Calculated properties

1. Pd3Te (I-4): r2SCAN weight gain in the first step of sulfur uptake 10.8 %